PET-OMAD-S (machine-learned potential) predicts that HfNbC2 (I41/amd) has an incompressibility of 253 GPa.
DFT-PBE predicts that VTl3Se4 (I-43m, #217) has a density of 6.58 g/cm3, an energy relative to competing phases of -72 meV/atom and a cohesion energy of 3.29 eV per atom.
r2SCAN+rVV10 predicts that Ba2ScTaSe6 (P-3m1) has a mean atomic volume of 27 A^3/atom.
r2SCAN+rVV10 gives Sc4NaSe5 (I4/m, #87) a smallest principal plasma frequency ħω_p of 3.20 eV, a solar absorptance of a flat surface of 55 %, a −ε′/ε″ (633 nm) of 0.00, a R(633 nm) of 16 %, a visible light transmission (VLT) at 200 nm film thickness of 15 % and a difference in reflectivity between polarization directions at a wavelength of 633 nm of 7 points.